Simulation summary

crystal & symmetry & method & remark & magnetic moment [μB per formula unit] \\
\hline
cubic perovskite potassium manganese fluoride & Pm-3m & HSE06 hybrid DFT & other calculations of this phase find no net moment & 5.0 \\
NdRh2Sn4 & Pnma & r2SCAN meta-GGA & 4f moments left out & 0.00 \\
Rb2MgSnTe4 & I-42m & r2SCAN+rVV10 & - & 0.00 \\
BeAl2SnN4 & Pmc21 & HSEsol & - & 0.00 \\
ScPd3Sn & Pnma & r2SCAN meta-GGA & - & 0.00 \\
MgHf3Fe8 & R3m & DFT (PBEsol) & - & 11.53 \\
TaRuNi4 & F-43m & HSE06 hybrid DFT & another spin order may be lower & 3.34 \\
GdZrO4 & P-1 & r2SCAN meta-GGA & the magnetic order is undecided & 0.00 \\
LiFeC2O6 & R32 & DFT-LDA & another spin order may be lower & 4.85 \\
Mg14TiCu & Amm2 & r2SCAN meta-GGA & - & 0.00 \\
AlGe3N5 & Pmn21 & r2SCAN meta-GGA & - & 0.00 \\
C10H12Cl2CuN4O2 & P-1 & r2SCAN+D3(BJ) & other calculations of this phase find no net moment & 1.00 \\